At the r2SCAN+rVV10 level, a-As0.45S0.34Se0.21 (remark: a learned potential made the glass; this method failed its lab check; its conductivities tend to be low) shows an Allen-Feldman thermal conductivity at 300 K of 0.152 W/m·K and a thermal diffusivity coefficient at 300 K of 0.110 mm²/s. At the r2SCAN+rVV10 level, amorphous Al58Si42 oxynitride with 18% N (remark: a learned potential made the glass; this method failed its lab check; its conductivities tend to be low) shows an Allen-Feldman thermal conductivity at 300 K of 1.15 W/m·K and a thermal diffusivity coefficient at 300 K of 0.537 mm²/s. At the r2SCAN+rVV10 level, a-SnGaInOx (Sn:Ga:In = 65:29:6) (remark: a learned potential made the glass; this method failed its lab check; its conductivities tend to be low) shows an Allen-Feldman thermal conductivity at 300 K of 0.867 W/m·K and a thermal diffusivity coefficient at 300 K of 0.342 mm²/s. At the r2SCAN+rVV10 level, a-Ge0.27Se0.26Si0.24Te0.23 (remark: a learned potential made the glass; this method failed its lab check; its conductivities tend to be low) shows an Allen-Feldman thermal conductivity at 300 K of 0.166 W/m·K and a thermal diffusivity coefficient at 300 K of 0.126 mm²/s. According to r2SCAN+rVV10, amorphous Ge36S50Se14 (remark: a learned potential made the glass; this method failed its lab check; its conductivities tend to be low) has an Allen-Feldman thermal conductivity at 300 K of 0.211 W/m·K and a thermal diffusivity coefficient at 300 K of 0.155 mm²/s. According to r2SCAN+rVV10, a-Hf0.76Al0.16Ti0.08O1.92 (remark: a learned potential made the glass; this method failed its lab check; its conductivities tend to be low) has an Allen-Feldman thermal conductivity at 300 K of 0.845 W/m·K and a thermal diffusivity coefficient at 300 K of 0.332 mm²/s. According to r2SCAN+rVV10, amorphous hafnium lanthanum aluminum zirconium oxynitride (Hf0.37La0.31Al0.25Zr0.07O1.209N0.341) (remark: a learned potential made the glass; this method failed its lab check; its conductivities tend to be low) has an Allen-Feldman thermal conductivity at 300 K of 0.737 W/m·K and a thermal diffusivity coefficient at 300 K of 0.326 mm²/s. At the r2SCAN+rVV10 level, amorphous aluminum hafnium silicon zirconium oxynitride (Al0.48Hf0.42Si0.05Zr0.05O1.012N0.499) (remark: a learned potential made the glass; this method failed its lab check; its conductivities tend to be low) shows an Allen-Feldman thermal conductivity at 300 K of 0.811 W/m·K and a thermal diffusivity coefficient at 300 K of 0.340 mm²/s.